Calculated properties

Compound  Space group  Method  Result
ZnFeO2F5  Imma  r2SCAN+U  shear modulus 22.0 GPa; Young's modulus 54.8 GPa; Poisson ratio 0.25; density 3.36 g/cm³; hydrostatic bulk modulus 18.3 GPa; universal anisotropy index 5.3
Co3CrP2  P21/m  r²SCAN  shear modulus 114 GPa; Young's modulus 290 GPa
NiVTe2  P-3m1  r2SCAN+rVV10  shear modulus 32 GPa; Young's modulus 82 GPa
Ag2MnB2O6  R-3  r2SCAN+U  shear modulus 39.2 GPa; Young's modulus 107 GPa; Poisson ratio 0.36; density 5.57 g/cm³; hydrostatic bulk modulus 126 GPa; universal anisotropy index 4.8
NpGd2O6  Immm  r2SCAN+U  shear modulus 70 GPa; Young's modulus 185 GPa
Bi3Sb  R3m  r2SCAN+rVV10  shear modulus 18.7 GPa; Young's modulus 47.7 GPa; Poisson ratio 0.28; density 9.06 g/cm³; hydrostatic bulk modulus 32.5 GPa; universal anisotropy index 2.4
CaBaSi  P4/nmm  r2SCAN+rVV10  shear modulus 18 GPa; Young's modulus 46 GPa
Mn3CrMoSc  P63mc  r²SCAN  shear modulus 75 GPa; Young's modulus 174 GPa
WRbOBr4  C2/m  r2SCAN+U+rVV10  shear modulus 18.6 GPa; Young's modulus 45.4 GPa; Poisson ratio 0.22; density 5.23 g/cm³; hydrostatic bulk modulus 17.1 GPa; universal anisotropy index 5.8
ZrSc7B24O48  P1  r²SCAN  shear modulus 26 GPa; Young's modulus 65 GPa
AuPd2  I4/mmm  r²SCAN  shear modulus 37.8 GPa; Young's modulus 106 GPa; Poisson ratio 0.40; density 14.4 g/cm³; hydrostatic bulk modulus 175 GPa; universal anisotropy index 3.3
Ga3CoMg2  Cmcm  r²SCAN  shear modulus 46 GPa; Young's modulus 117 GPa
Ga3IrRu2Zr3  P-62m  r²SCAN  shear modulus 56.5 GPa; Young's modulus 153 GPa; Poisson ratio 0.35; density 9.55 g/cm³; hydrostatic bulk modulus 168 GPa; universal anisotropy index 0.68
Ni4CuSe8  F-43m  r²SCAN  shear modulus 24.9 GPa; Young's modulus 66.0 GPa; Poisson ratio 0.33; density 6.20 g/cm³; hydrostatic bulk modulus 63.9 GPa; universal anisotropy index 0.10
ZrCu3Cs2F12  R-3m  r²SCAN  shear modulus 19.5 GPa; Young's modulus 50.2 GPa; Poisson ratio 0.29; density 4.26 g/cm³; hydrostatic bulk modulus 38.3 GPa; universal anisotropy index 0.49
CrCuS2  R3m  r²SCAN  shear modulus 47.4 GPa; Young's modulus 123 GPa; Poisson ratio 0.30; density 4.57 g/cm³; hydrostatic bulk modulus 99.4 GPa; universal anisotropy index 0.32
CsSn2Br5  I4/mcm  r2SCAN+rVV10  shear modulus 9.3 GPa; Young's modulus 23.0 GPa; Poisson ratio 0.24; density 4.73 g/cm³; hydrostatic bulk modulus 14.1 GPa; universal anisotropy index 0.56
ZnMo4GeC2  P-6m2  r²SCAN  shear modulus 106 GPa; Young's modulus 273 GPa; Poisson ratio 0.28; density 8.57 g/cm³; hydrostatic bulk modulus 208 GPa; universal anisotropy index 0.39
W2V3  C2/m  r²SCAN  shear modulus 59.6 GPa; Young's modulus 165 GPa; Poisson ratio 0.39; density 12.1 g/cm³; hydrostatic bulk modulus 242 GPa; universal anisotropy index 0.66
Ba4MgC4N8F2  P21/c  r²SCAN  shear modulus 25.6 GPa; Young's modulus 68.1 GPa; Poisson ratio 0.33; density 4.47 g/cm³; hydrostatic bulk modulus 67.5 GPa; universal anisotropy index 1.2
ordered W0.5Mo0.5Co3  P-6m2  r²SCAN  shear modulus 128 GPa; Young's modulus 326 GPa; Poisson ratio 0.28; density 11.4 g/cm³; hydrostatic bulk modulus 243 GPa; universal anisotropy index 0.14
CdNaPO4  Pnma  r²SCAN  shear modulus 37.5 GPa; Young's modulus 98.5 GPa; Poisson ratio 0.31; density 4.29 g/cm³; hydrostatic bulk modulus 87.3 GPa; universal anisotropy index 0.18
GaIrFe2  F-43m  r²SCAN  shear modulus 49 GPa
RbCu2Br3  Cmcm  r2SCAN+rVV10  shear modulus 9 GPa; Young's modulus 23 GPa